KH2PO4 (space group P21/c) by DFT (r2SCAN) → volume of the unit cell (32 atoms) 385.3 Å³, volume per atom 12.04 Å³
Ag8Sn3 (space group C2/m) by DFT (r2SCAN) → volume of the unit cell 420.9 Å³, number of atoms in the cell 22, volume per atom 19.13 Å³
ordered Cd0.75Zn0.25Se0.5Te0.5 (space group P3m1) by DFT-PBE → unit cell volume 250.7 Å³, number of atoms in the cell 8
N-phase NaNbO3 by PET-OMat-S (machine-learned potential) → unit cell volume (hexagonal axes, 30 atoms) 377.7 Å³
S2MoO9 (space group P4/mmm) by DFT-PBEsol → unit-cell volume 140.6 Å³, number of atoms in the cell 12
Cs2PdH6 (space group Fm-3m) by DFT (r2SCAN) → unit cell volume 729.1 Å³, number of atoms in the cell 36
MnHfF6 (space group R-3) by r2SCAN+rVV10 (remark: doubtful: it relaxed to a cell whose proportions differ from the given one's by over 8%) → cell volume (hexagonal axes, 24 atoms) 338.9 Å³
Ta2O4TeI (space group Pm) by DFT (r2SCAN) → unit-cell volume (Z = 2) 317.8 Å³
LuLi6Se8 (space group Fm-3m) by PET-OMat-S (machine-learned potential) → volume of the conventional unit cell (Z = 4) 1727 Å³
Cd6SeSTe4 (space group C222) by DFT (r2SCAN) → conventional cell volume 776.8 Å³, number of atoms in the cell 24
CsRbSnBrI5 (space group Imm2) by DFT (r2SCAN) → conventional cell volume 791.6 Å³, number of formula units Z 2
ordered Sn0.125Si0.375Ge0.5 (space group R3m) by GFN1-xTB (tight binding) → unit cell volume (hexagonal axes) 581.5 Å³, number of atoms in the cell 24
Sr5Se4Te (space group I4/m) by PET-OMat-S (machine-learned potential) → unit cell volume 653.4 Å³, number of atoms in the cell 20
Al3GaAs4 (space group P-43m) by GFN1-xTB (tight binding) → unit cell volume 177.8 Å³, number of formula units Z 1, volume per atom 22.22 Å³
TmCu4Ag (space group F-43m) by DFT (r2SCAN) → unit cell volume 347.0 Å³, number of atoms in the cell 24
SrSnSSe (space group Pmm2) by optB88-vdW → volume of the unit cell (4 atoms) 114.9 Å³, volume per atom 28.73 Å³